Computed values

At the HSE06 level, tetragonal HfRh3Ti2 (P4/mmm) (lattice fixed to that of Ti2NbRh3) shows a calculated bandgap of 0.00 eV.
At the HSE06 level, monoclinic CoO12Ru2Sr6 (C2/m) shows a calculated bandgap of 1.74 eV.
According to HSE06, Li10N3I (P-6m2) has a calculated bandgap of 2.44 eV.
According to HISS+SOC, orthorhombic HgSeSn (Cmme) (under biaxial strain of -1% in the (001) plane) has a calculated bandgap of 0.00 eV.